DFT results

## Sc12Co6Te (Im-3)
PBEsol+DMFT at 600 K with a fixed double counting results
relative DMFT spectral weight of the magnetic ions at the poorer gap edge (taken as 0 for no gap or a gap set by a wide band): 0.00 %
electronic heat capacity coefficient by DMFT: 41.4 mJ/(mol K²)

## TlPb2OsO6 (P2_1/c)
r2SCAN results
energy above the convex hull: 14 meV/atom
cohesive energy per atom: 4.42 eV atom⁻¹
electronic density of states at the Fermi level N(E_F): 0.20 per eV per atom
unrenormalized Sommerfeld coefficient γ_0: 4.7 mJ/(mol K²)
theoretical density: 9.62 g/cm3
heat of formation with spin-orbit effects included: -1.055 eV atom⁻¹

## NaRuFeP2 (F222), F222 order
PBEsol+DMFT results
Sommerfeld coefficient γ: 8.620 mJ/(mol K²)

## Sr3W2O9 (C2/c)
r2SCAN results
S_vib at 50 K: 29 J/(mol K)
S_vib at 100 K: 98 J/(mol K)
S_vib at 200 K: 225 J/(mol K)
S_vib at 298 K: 325 J/(mol K)
S_vib at 600 K: 536 J/(mol K)
S_vib at 1000 K: 707 J/(mol K)

## TlSe-type thallium indium disulfide (TlInS2)
r²SCAN+rVV10, harmonic, at constant volume results
harmonic heat capacity C_V at 298 K (r2SCAN): 94.0 J/(mol K)

## Ba3Sr2Si2N6 (C2/c)
r2SCAN results
S_vib at 50 K: 38 J/(mol K)
S_vib at 100 K: 108 J/(mol K)
S_vib at 200 K: 228 J/(mol K)
S_vib at 298 K: 321 J/(mol K)
S_vib at 600 K: 516 J/(mol K)
S_vib at 1000 K: 675 J/(mol K)

## Y3Al2 (P4/mbm)
r2SCAN results
energy above the convex hull: 28 meV/atom
cohesive energy per atom: 4.28 eV atom⁻¹
electronic density of states at the Fermi level N(E_F): 0.79 per eV per atom
unrenormalized Sommerfeld coefficient γ_0: 9.35 mJ/(mol K²)
theoretical density: 3.96 g/cm3
experimental value: Y3Al2 (phase not stated): density 4.101 g/cm³ (X-ray density)

## Nb5Pd (Cmmm)
r2SCAN results
energy above the convex hull: 35 meV/atom
cohesive energy per atom: 6.14 eV atom⁻¹
electronic density of states at the Fermi level N(E_F): 0.79 per eV per atom
unrenormalized Sommerfeld coefficient γ_0: 11.10 mJ/(mol K²)
theoretical density: 9.07 g/cm3

## Ni4S (P-421c), (001) surface, 7.5 Å film
PBEsol+DMFT results
Sommerfeld coefficient γ: 76.20 mJ/(mol K²)

## palladium(II) selenide (PdSe) (P6_3/mmc)
PBEsol+DMFT results
Sommerfeld coefficient γ: 2.198 mJ/(mol K²)

## Sc4GaC2S (P-6m2)
r2SCAN results
energy above the convex hull: 52 meV/atom
cohesive energy per atom: 5.71 eV atom⁻¹
electronic density of states at the Fermi level N(E_F): 0.33 per eV per atom
unrenormalized Sommerfeld coefficient γ_0: 6.24 mJ/(mol K²)
theoretical density: 3.86 g/cm3

## Ca3CdF8 (Pm-3m)
PBEsol results
average linear thermal expansion coefficient at room temperature: 18.11 ppm/K
mode-averaged Grüneisen parameter at room temperature: 1.827
C_p at room temperature: 272.4 J/(mol K)
standard entropy at 298.15 K: 290.9 J/(mol K)

## Cu3Sn with Pd on 6 of 30 Cu sites and Zn on 2 of 10 Sn sites
r2SCAN results
volume change on formation from the elements: -8.42 %
formation enthalpy ΔH_f: -0.132 eV/atom
signed distance to the convex hull of competing phases (negative if stable): 0.057 eV/atom

## Y2Rh5P2 (P4/mmm)
PBEsol+DMFT results
Sommerfeld coefficient γ: 9.000 mJ/(mol K²)

## NiAu2 (C2/m), (001) surface, 13.4 Å film
PBEsol+DMFT results
Sommerfeld coefficient γ: 12.369 mJ/(mol K²)

## Sr8Pd5Au (I-4)
r2SCAN results
energy above the convex hull: 52 meV/atom
cohesive energy per atom: 3.28 eV atom⁻¹
electronic density of states at the Fermi level N(E_F): 0.40 per eV per atom
unrenormalized Sommerfeld coefficient γ_0: 13.2 mJ/(mol K²)
theoretical density: 5.69 g/cm3
heat of formation with spin-orbit effects included: -0.536 eV atom⁻¹